Ce2 N5 Ta1 Ti1 (Cmc21); HSE; size of the largest magnetic moment inside any cerium atomic sphere 0.88 Bohr magnetons
scacchite (manganese dichloride); MACE-MPA-0 (a learned potential that was trained on PBE), at its own relaxed structure and not DFT's; heat of formation -1.08 eV/atom [lab value: formation enthalpy = -481.3 kJ/mol, or -1.663 eV/atom (scacchite, 298.15 K)]
Mn1 Pt6 Zn5 (Cmmm), neutral missing Zn atom, Zn-rich growth conditions; r²SCAN; formation enthalpy 1.81 eV
Cu2 Ga3 Ti1 (Cmmm); r²SCAN; Drude plasma frequency 5.19 eV; r.m.s. Fermi speed 6.27 ×10⁵ m/s; ρ0 × λ 12.6 ×10⁻¹⁶ Ω m²; lowest Drude plasma frequency 3.25 eV; max. plasma freq. 6.65 eV; product of resistivity and electron mean free path along the most favourable axis 7.35 ×10⁻¹⁶ Ω m²
Ag1 Ba1 F1 Se1 (P4/nmm); r²SCAN; electron DOS mass mde 0.35 m₀; 300 K effective density of conduction-band states NC 5.2e+18 cm⁻³; ΔE to next CB 1.18 eV; hole effective mass mh* 0.96 m₀; mdh* 3.0 m₀; VB effective density of states at room temperature 1.3e+20 cm⁻³
C1 Ge1 Zr3 (Cmcm); r²SCAN; bulk modulus 153 GPa
Ir12 Mg2 P7 (P-6), Ir-193 Moessbauer spectrometry; r²SCAN; mean isomer shift δ with respect to metallic iridium -0.83 mm/s
litidionite (KNaCuSi4O10), (01-1) facet, outermost layer a half layer of O, subsurface Si, O, a half layer of O and O; r²SCAN; magnetization integrated within the sphere around each topmost Cu atom 0.67 Bohr magnetons
BaZrO3 (R-3c), Zr on Ba's site, in the growth that favours it most; r2SCAN with HSE06 band edges (remark: further charges may be stable); formation energy (EF = Eg/2) -0.83 eV
Mg1 Ti1 Zr2(110) (P4/mmm), 8.5 Å thick film; MACE-MPA-0 (machine-learned potential); specific surface energy 1.29 J m-2
PbPtBr6 (C2/c); r2SCAN with spin–orbit coupling; energy separation of the spin-split valence bands 0.00 meV; α (VB spin splitting) 0.00 eV Å; spin splitting ΔCB 0.00 meV; conduction-band spin-splitting coefficient α 0.00 eV Å
Pa2 Ra1 S5 (I4/mcm); r2SCAN+rVV10 (remark: has imaginary modes; may be too low, without LO-TO splitting); phonon cutoff frequency 312 cm⁻¹
P1 Pd1 Sc1 (Pnma); r²SCAN; theoretical HOMO-LUMO gap 0.000 eV
aluminum trifluoride (Pm-3m); PBE0; theoretical bandgap energy 10.78 eV [lab value: AlF3 (R-3c): band gap = 11.0 eV (approximate value)]
Ag2 Pd5 Te1 (I4mm); MS-B86bl; D(E) averaged from about 0.2 eV below to about 0.2 eV above EF 0.464 states/eV per atom
fergusonite erbium orthoniobate, absolute temperature 600 K; r²SCAN; 100 × F_cubic/F_harmonic at classical thermal displacements 20; four-phonon share of heat-carrying phonon scattering in per cent 13; percentage of κ_lat carried by phonon coherences 22
Ag1 La2 Rh1 (P21/m); r²SCAN; number of 5d electrons per lanthanum atom in filled states 2.1; mean energy of the filled lanthanum 5d states measured from the Fermi level -1.98 eV; number of 4f electrons per lanthanum atom in filled states 0.2; mean energy of the filled lanthanum 4f states measured from the Fermi level -1.95 eV; number of 4d electrons per rhodium atom in filled states 8.3; mean energy of the filled rhodium 4d states measured from the Fermi level -2.54 eV
Ba1 Cu1 Sc1 Se3 (Cmcm), uniaxial strain ε = +3% along [100]; GGA-PBEsol; V/N 23.6 Å3/atom
Ba2 K3 Np1 O6 (C2/m); r2SCAN+U; E above hull 0.0 meV/atom; D_calc 5.22 g/cm^3
diamond(111)/LaRh2 interface; r2SCAN with HSE06 band edges (remark: this method failed its lab check); barrier height ΦBn 3.98 eV; barrier height ΦBp 1.31 eV
Ga1 Ir1 Sc1 (P-62m); r²SCAN; avg. Bader vol. (Sc) 10.5 Å^3; avg. Bader vol. (Ir) 25.4 Å^3; avg. Bader vol. (Ga) 15.0 Å^3
film of crystalline Ir3Au on amorphous HfO2; r²SCAN (remark: a learned potential made the glass; this method failed its lab check); effective gate work function φm,eff 5.144 eV
K3AsS4 (Pnma); r2SCAN+rVV10; heat of formation -1.06 eV/atom
Cd1 Ga1 In1 Se2 Te2 (C2), uniaxial strain ε = -2.4% along [001]; AM05; theoretical minimum direct band gap 0.916 eV
Mo7 Ta1 (Immm); r²SCAN (remark: metallic, and in good metals electrons carry most of the heat); ratio of bulk modulus to shear modulus 2.19; longitudinal speed of sound 6.18 km s⁻¹; sound velocity vT (shear mode) 3.29 km s⁻¹; average elastic wave velocity vm 3.68 km s⁻¹; Debye temperature (ΘD) 436 K; minimal lattice thermal conductivity (k_min) 1.1 W m-1 K-1
Rb2KVI6 (R-3); r2SCAN+U+rVV10; electron DOS mass mde 4.7 m₀; 300 K effective density of conduction-band states NC 2.6e+20 cm⁻³; gap to the next-higher conduction band in the same spin channel 0.95 eV; separation between Ec↑ and Ec↓ 1.26 eV; hole effective mass mh* 2.7 m₀; mdh* 1.9 m₀
Ni1 Pd1 Sn2 (P4mm), (001) plane strained biaxially by +1.5%; PET-OMat-S (machine-learned potential); V/N 18.7 Å3/atom
P1 Sb1 Sn1 Sr2 (P21/m), hole carriers; r2SCAN with spin–orbit coupling (remark: The undoped crystal's own electrons and holes change the coefficient by 10 μV/K or more up to 10¹⁸ per cm³ at 600 K and up to 10¹⁹ at 900 K, and the second set's often at heavier doping and lower temperature too. Those values, of which some even have their sign reversed, hang on the gap, and on giving electrons and holes the same relaxation time. r2SCAN usually makes a gap too narrow. HSE06 gives these bands a gap of 0.83 eV); thermopower S with 1e+18 carriers/cm³ at 900 K -229 μV K⁻¹; thermopower S with 1e+19 carriers/cm³ at 900 K 335 μV K⁻¹; thermopower S with 1e+20 carriers/cm³ at 900 K 293 μV K⁻¹; thermopower S with 1e+21 carriers/cm³ at 900 K 91 μV K⁻¹
C12H12CdN4O5S (P-1); r2SCAN+rVV10; energy separation ΔE to the next valence band 0.01 eV
β-arsenic(III) telluride (R-3m), Au substituting for Te (3-fold site), substituted fraction x = 1/21; HSE; theoretical HOMO-LUMO gap 0.000 eV
C1 P1 Sc3 (Cmcm); optB88-vdW; D(E) averaged from about 0.2 eV below to about 0.2 eV above EF 0.849 states/eV per atom
Ca1 Pd6 Sn6 (Immm); r²SCAN; ε2 at 0.5 eV excluding the intraband (Drude) term 79; ε2 at 0.75 eV excluding the intraband (Drude) term 46; ε2 at 1 eV excluding the intraband (Drude) term 33; ε2 at 1.25 eV excluding the intraband (Drude) term 30; ε2 at 1.5 eV excluding the intraband (Drude) term 28; ε2 at 2 eV excluding the intraband (Drude) term 21